With r²SCAN, we obtain for the magnesium palladium antimonide Mg2Pd5Sb2 (P4/mmm, #123) a bare Drude plasma energy of 4.31 eV, a lowest principal unscreened plasma frequency of 4.24 eV, an energy of the lowest plasmon mode of 11.20 eV, a −ε_1/ε_2 at 633 nm of 0.67, a fraction of incident sunlight absorbed by an opaque specimen of 35 % and a visible light transmittance of a 10 nm film of 27 %.
With r²SCAN, we obtain for intermetallic MgZrGa2 (P4/mmm, #123) a bare Drude plasma energy of 5.50 eV, a lowest principal unscreened plasma frequency of 5.31 eV, an energy of the lowest plasmon mode of 14.97 eV, a fraction of incident sunlight absorbed by an opaque specimen of 43 %, a visible light transmittance of a 10 nm film of 18 % and a width of the energy range where the principal components of Re ε differ in sign of 0.00 eV.
With r²SCAN, we obtain for intermetallic Mg3Ag4Ga2 (C2/m, #12) a bare Drude plasma energy of 5.72 eV, a lowest principal unscreened plasma frequency of 5.23 eV, an energy of the lowest plasmon mode of 10.13 eV, a −ε_1/ε_2 at 633 nm of 0.40, a fraction of incident sunlight absorbed by an opaque specimen of 28 % and a visible light transmittance of a 10 nm film of 15 %.
With r²SCAN, we obtain for intermetallic NbMoCr4 (F-43m, #216) a bare Drude plasma energy of 3.68 eV, an energy of the lowest plasmon mode of 10.69 eV, a fraction of incident sunlight absorbed by an opaque specimen of 37 %, a visible light transmittance of a 10 nm film of 9 % and a mean ε2 over 800–2500 nm (interband only, no Drude term) of 45.
Calculations on intermetallic ZrIrPdAl (F-43m, #216) with r²SCAN yield a bare Drude plasma energy of 4.66 eV, an energy of the lowest plasmon mode of 15.67 eV, a fraction of incident sunlight absorbed by an opaque specimen of 47 %, a visible light transmittance of a 10 nm film of 39 % and a mean ε2 over 800–2500 nm (interband only, no Drude term) of 33.
Calculations on intermetallic MgTiCoPt (F-43m, #216) with r²SCAN yield a bare Drude plasma energy of 3.50 eV, an energy of the lowest plasmon mode of 14.19 eV, a fraction of incident sunlight absorbed by an opaque specimen of 46 %, a visible light transmittance of a 10 nm film of 16 % and a mean ε2 over 800–2500 nm (interband only, no Drude term) of 22.
Calculations on Sc5SiSe4 (I4/m, #87) with r²SCAN yield a bare Drude plasma energy of 4.08 eV, a lowest principal unscreened plasma frequency of 3.70 eV, an energy of the lowest plasmon mode of 18.15 eV, a fraction of incident sunlight absorbed by an opaque specimen of 56 %, a visible light transmittance of a 10 nm film of 48 % and a width of the energy range where the principal components of Re ε differ in sign of 0.00 eV.
Calculations on intermetallic Sr2CuAu (P21/m, #11) with r²SCAN yield a bare Drude plasma energy of 4.15 eV, a lowest principal unscreened plasma frequency of 3.28 eV, an energy of the lowest plasmon mode of 4.95 eV, an energy width of the transparent range above the plasmon of 0.00 eV, a −ε_1/ε_2 at 633 nm of 0.29 and a fraction of incident sunlight absorbed by an opaque specimen of 40 %.
Calculations on the yttrium indium carbide Y6In2C (Fm-3m, #225) with r²SCAN yield a bare Drude plasma energy of 2.15 eV, an energy of the lowest plasmon mode of 12.90 eV, a −ε_1/ε_2 at 633 nm of 0.06, a fraction of incident sunlight absorbed by an opaque specimen of 50 %, a visible light transmittance of a 10 nm film of 35 % and a mean ε2 over 800–2500 nm (interband only, no Drude term) of 28.
Calculations on intermetallic YAg2Ga2 (P4/nmm, #129) with r²SCAN yield a bare Drude plasma energy of 5.65 eV, a lowest principal unscreened plasma frequency of 5.12 eV, an energy of the lowest plasmon mode of 11.82 eV, a −ε_1/ε_2 at 633 nm of 0.64, a fraction of incident sunlight absorbed by an opaque specimen of 34 % and a visible light transmittance of a 10 nm film of 36 %.
With r²SCAN, we obtain for the hafnium molybdenum germanide Hf4MoGe3 (I4/mcm, #140) a bare Drude plasma energy of 2.84 eV, a lowest principal unscreened plasma frequency of 2.52 eV, an energy of the lowest plasmon mode of 19.18 eV, a fraction of incident sunlight absorbed by an opaque specimen of 47 %, a visible light transmittance of a 10 nm film of 28 % and a width of the energy range where the principal components of Re ε differ in sign of 0.00 eV.
Calculations on Ni7Sn2SiP2 (I4/mmm, #139) with r²SCAN yield a bare Drude plasma energy of 4.23 eV, a lowest principal unscreened plasma frequency of 1.79 eV, an energy of the lowest plasmon mode of 17.90 eV, a −ε_1/ε_2 at 633 nm of 0.35, a fraction of incident sunlight absorbed by an opaque specimen of 34 % and a visible light transmittance of a 10 nm film of 20 %.
With r²SCAN, we obtain for the cobalt gallium germanide CoGaGe (F-43m, #216) a bare Drude plasma energy of 6.74 eV, an energy of the lowest plasmon mode of 17.43 eV, a −ε_1/ε_2 at 633 nm of 0.19, a fraction of incident sunlight absorbed by an opaque specimen of 38 %, a visible light transmittance of a 10 nm film of 30 % and a mean ε2 over 800–2500 nm (interband only, no Drude term) of 18.
Calculations on YRuAl4 (Pmma) with r²SCAN yield a bare Drude plasma energy of 3.81 eV, a lowest principal unscreened plasma frequency of 3.21 eV, an energy of the lowest plasmon mode of 16.04 eV, a fraction of incident sunlight absorbed by an opaque specimen of 47 %, a visible light transmittance of a 10 nm film of 23 % and a width of the energy range where the principal components of Re ε differ in sign of 0.00 eV.
Calculations on intermetallic GdRhIn (P-62m, #189) with r²SCAN yield a bare Drude plasma energy of 2.69 eV, a lowest principal unscreened plasma frequency of 2.11 eV, an energy of the lowest plasmon mode of 13.59 eV, a fraction of incident sunlight absorbed by an opaque specimen of 41 %, a visible light transmittance of a 10 nm film of 26 % and a width of the energy range where the principal components of Re ε differ in sign of 0.00 eV.
Calculations on intermetallic Ti2Zn3 (I4/mmm, #139) with r²SCAN yield a bare Drude plasma energy of 4.58 eV, a lowest principal unscreened plasma frequency of 2.93 eV, an energy of the lowest plasmon mode of 14.93 eV, a −ε_1/ε_2 at 633 nm of 0.05, a fraction of incident sunlight absorbed by an opaque specimen of 43 % and a visible light transmittance of a 10 nm film of 27 %.
Calculations on La4Bi2PSe (P2/m) with r2SCAN+rVV10 yield a bare Drude plasma energy of 2.97 eV, a lowest principal unscreened plasma frequency of 2.90 eV, an energy of the lowest plasmon mode of 0.80 eV, an energy width of the transparent range above the plasmon of 0.05 eV, a fraction of incident sunlight absorbed by an opaque specimen of 65 % and a visible light transmittance of a 10 nm film of 44 %.
With r²SCAN, we obtain for intermetallic Ru2IrGa4 (I4/mmm, #139) a bare Drude plasma energy of 4.50 eV, a lowest principal unscreened plasma frequency of 3.90 eV, an energy of the lowest plasmon mode of 20.24 eV, a fraction of incident sunlight absorbed by an opaque specimen of 43 %, a visible light transmittance of a 10 nm film of 17 % and a width of the energy range where the principal components of Re ε differ in sign of 0.00 eV.
With r²SCAN, we obtain for YCo2SiP (I4mm, #107) a bare Drude plasma energy of 4.48 eV, a lowest principal unscreened plasma frequency of 3.89 eV, an energy of the lowest plasmon mode of 18.56 eV, a fraction of incident sunlight absorbed by an opaque specimen of 49 %, a visible light transmittance of a 10 nm film of 39 % and a width of the energy range where the principal components of Re ε differ in sign of 0.00 eV.
With r²SCAN, we obtain for La2Rh5As2 (P4/mmm) a bare Drude plasma energy of 3.27 eV, a lowest principal unscreened plasma frequency of 3.07 eV, an energy of the lowest plasmon mode of 12.57 eV, a −ε_1/ε_2 at 633 nm of 0.26, a fraction of incident sunlight absorbed by an opaque specimen of 41 % and a visible light transmittance of a 10 nm film of 28 %.
Calculations on intermetallic LaYRhIr (F-43m, #216) with r²SCAN yield a bare Drude plasma energy of 3.70 eV, an energy of the lowest plasmon mode of 11.40 eV, a −ε_1/ε_2 at 633 nm of 0.10, a fraction of incident sunlight absorbed by an opaque specimen of 42 %, a visible light transmittance of a 10 nm film of 30 % and a mean ε2 over 800–2500 nm (interband only, no Drude term) of 42.
With r²SCAN, we obtain for the lanthanum nickel phosphide LaNiP (P63/mmc, #194) a bare Drude plasma energy of 2.36 eV, a lowest principal unscreened plasma frequency of 1.29 eV, an energy of the lowest plasmon mode of 14.50 eV, a fraction of incident sunlight absorbed by an opaque specimen of 55 %, a visible light transmittance of a 10 nm film of 33 % and a width of the energy range where the principal components of Re ε differ in sign of 0.12 eV.
With r²SCAN, we obtain for intermetallic CaV2Al20 (Fd-3m, #227) a bare Drude plasma energy of 2.79 eV, an energy of the lowest plasmon mode of 16.12 eV, a −ε_1/ε_2 at 633 nm of 0.29, a fraction of incident sunlight absorbed by an opaque specimen of 29 %, a visible light transmittance of a 10 nm film of 12 % and a mean ε2 over 800–2500 nm (interband only, no Drude term) of 86.
With r²SCAN, we obtain for ordered Sr2Cd0.5Zn0.5 (P4/mmm, #123) a bare Drude plasma energy of 3.73 eV, a lowest principal unscreened plasma frequency of 3.62 eV, an energy of the lowest plasmon mode of 8.46 eV, a −ε_1/ε_2 at 633 nm of 1.5, a fraction of incident sunlight absorbed by an opaque specimen of 33 % and a visible light transmittance of a 10 nm film of 60 %.